DFT results

1. PbTm2Se4 [Pnma]: r2SCAN+rVV10 shifted to the HSE06 gap refractive index at long wavelengths 2.82, electronic permittivity 7.96, refractive index at 589 nm 3.10, birefringence at long wavelengths 0.021, birefringence at 589 nm 0.012, onset of direct absorption at 1 per μm 3.05 eV
2. cubic InVF$_6$ [Fm$\bar{3}$m, cubic]: r2SCAN+U shifted to the HSE06 gap refractive index at long wavelengths 1.43, electronic permittivity 2.04, refractive index at 589 nm 1.44, Abbe number 66, onset of direct absorption at 1 per μm 3.85 eV, calculated onset above band gap 0.18 eV
3. LiMn2O2(SO4)2 [P1]: r2SCAN+U shifted to the HSE06 gap refractive index at long wavelengths 2.43, electronic permittivity 5.93, birefringence at long wavelengths 1.666, birefringence at 589 nm 0.987, onset of direct absorption at 1 per μm 1.65 eV, calculated onset above band gap 0.00 eV
4. orthorhombic BeIBr [Ima2, orthorhombic]: r2SCAN+rVV10 shifted to the HSE06 gap refractive index at long wavelengths 1.87, electronic permittivity 3.52, refractive index at 589 nm 1.91, birefringence at long wavelengths 0.048, birefringence at 589 nm 0.051, Abbe number 33
5. cubic Ba$_2$MnIrO$_6$ [Fm$\bar{3}$m, cubic]: r2SCAN+U shifted to the HSE06 gap refractive index at long wavelengths 2.73, electronic permittivity 7.48, refractive index at 589 nm 2.85, onset of direct absorption at 1 per μm 0.91 eV, calculated onset above band gap 0.09 eV, onset of direct absorption at 10 per μm 2.48 eV
6. trigonal Mg$_3$O(OH)$_4$ [P$\bar{3}$m1, trigonal]: r2SCAN+rVV10 shifted to the HSE06 gap refractive index at long wavelengths 1.58, electronic permittivity 2.51, refractive index at 589 nm 1.60, birefringence at long wavelengths 0.034, birefringence at 589 nm 0.032, Abbe number 68
7. tetragonal CdZnTe$_2$ [P$\bar{4}$m2, tetragonal]: r2SCAN+rVV10 shifted to the HSE06 gap refractive index at long wavelengths 2.71, electronic permittivity 7.35, refractive index at 589 nm 3.07, birefringence at long wavelengths 0.011, birefringence at 589 nm 0.039, onset of direct absorption at 1 per μm 1.88 eV
8. monoclinic barium diselenide [C2/m, monoclinic]: r2SCAN+rVV10 shifted to the HSE06 gap refractive index at long wavelengths 2.85, electronic permittivity 8.15, refractive index at 589 nm 2.50, birefringence at long wavelengths 1.598, birefringence at 589 nm 0.478, onset of direct absorption at 1 per μm 1.46 eV